First-principles data

TlAlF6 [R-3, no. 148]
functional: r2SCAN
unit cell volume (hexagonal axes, 24 atoms): 303.2 Å³

CuP2SbSe6 [C2, no. 5]
functional: MACE-MPA-0+D3(BJ) (machine-learned potential)
unit cell volume (Z = 2): 488.6 Å³
volume per atom: 24.43 Å³

C34H16 [P2_1/c, no. 14]
functional: r2SCAN+D3(BJ)
unit cell volume (100 atoms): 899.4 Å³
volume per atom: 8.994 Å³

ZrW2 [P6_3/mmc, no. 194]
functional: EAM (force field)
unit cell volume (12 atoms): 222.1 Å³

CaYRhPd [F-43m]
functional: r2SCAN
unit cell volume: 326.9 Å³
number of formula units Z: 4
volume per atom: 20.43 Å³

HgSe (mercury(II) selenide) [Cmc2_1, no. 36]
functional: r2SCAN
unit cell volume (8 atoms): 236.7 Å³

Li3La2P3 [R-3m, no. 166]
functional: r2SCAN+rVV10
unit cell volume (hexagonal axes, 24 atoms): 486.0 Å³

AgHg2InSe2S2 [Cm]
functional: r2SCAN
unit cell volume: 864.4 Å³
number of atoms in the cell: 32
volume per atom: 27.01 Å³

BaRu2Ga2 [Fddd]
functional: PBEsol
unit cell volume (40 atoms): 823.2 Å³
volume per atom: 20.58 Å³

BaHgSnS4 [Pnn2, no. 34]
functional: r2SCAN+rVV10
unit cell volume (28 atoms): 779.5 Å³

ScInO3 [Cm, no. 8]
functional: r2SCAN
unit cell volume: 251.9 Å³
number of atoms in the cell: 20
volume per atom: 12.60 Å³

Y2PdAg [P4/mmm, no. 123]
functional: rev-vdW-DF2
unit cell volume: 89.87 Å³
number of atoms in the cell: 4
volume per atom: 22.47 Å³

HgIn2SnS6 [I41/amd]
functional: r2SCAN+rVV10
unit cell volume (Z = 8): 1894 Å³
volume per atom: 23.67 Å³

NpNi2 [Fd-3m, no. 227]
functional: HISS
unit cell volume: 369.0 Å³
number of formula units Z: 8

AlCoNiCu [Pmmm, no. 47]
functional: r2SCAN
unit cell volume: 45.16 Å³
number of atoms in the cell: 4
volume per atom: 11.29 Å³

In2TeS5 [P1, no. 1]
functional: r2SCAN+rVV10
unit cell volume (8 atoms): 220.9 Å³

CaNiGeN [P4/nmm]
functional: r2SCAN
unit cell volume: 117.6 Å³
number of atoms in the cell: 8

Ba26LaO27 [Fm-3m, no. 225]
functional: r2SCAN
unit cell volume (216 atoms): 4553 Å³

BiSbSe2Te [R3m, no. 160]
functional: r2SCAN+rVV10
unit cell volume (hexagonal axes): 448.8 Å³
number of formula units Z: 3

Li2SiO3 (dilithium metasilicate) [Cmc2_1, no. 36]
functional: SevenNet-0+D3(BJ) (machine-learned potential)
unit cell volume (24 atoms): 234.4 Å³

Mn2SiMoC4 [P3m1, no. 156]
functional: mBEEF
unit cell volume: 91.65 Å³
number of formula units Z: 1

KEuPd5Ag5 [Cmm2]
functional: PET-OMat-S (machine-learned potential)
unit cell volume (Z = 2): 492.1 Å³
volume per atom: 20.51 Å³

PdAgSn2Al2 [P-6m2, no. 187]
functional: PBE
unit cell volume (Z = 1): 125.5 Å³

CdZnBe2Te4 [I-4, no. 82]
functional: r2SCAN+rVV10
unit cell volume: 422.7 Å³
number of atoms in the cell: 16

Cs4Au2PSb [Amm2, no. 38]
functional: HSE06
unit cell volume: 632.5 Å³
number of formula units Z: 2

Fe2CoAl2B2 [Cmmm]
functional: r2SCAN
unit cell volume (14 atoms): 137.8 Å³
volume per atom: 9.840 Å³

CuBiSe2 [R3m, no. 160]
functional: AM05
unit cell volume (hexagonal axes, 12 atoms): 325.7 Å³

Ni2AuCu8 [C2/m]
functional: r2SCAN
unit cell volume (Z = 2): 259.9 Å³
volume per atom: 11.82 Å³

SrCu2 [Fd-3m, no. 227]
functional: MS-PBEl
unit cell volume (24 atoms): 472.6 Å³
volume per atom: 19.69 Å³

TaVP [P-62m, no. 189]
functional: r2SCAN
unit cell volume: 123.7 Å³
number of atoms in the cell: 9
volume per atom: 13.74 Å³

Pb4ZnSeTe4 [R3m, no. 160]
functional: PBEsol
unit cell volume (hexagonal axes, Z = 3): 908.7 Å³

CaHSCl [P6_3mc, no. 186]
functional: PET-OMat-S (machine-learned potential)
unit cell volume (8 atoms): 207.5 Å³